Computed values

* vanadium(IV) selenide (space group Pnma): HSE net magnetic moment μ 0.4 μ_B/atom
* LiPdCrO4 (space group Imma): r2SCAN+U net magnetic moment μ 0.0 μ_B/atom